Q: What does DFT-PBEsol give for Nb10FeRe (space group I4/mmm)?
A: The lowest optical phonon frequency at Γ (imaginary shown as negative) is 72.75 cm-1.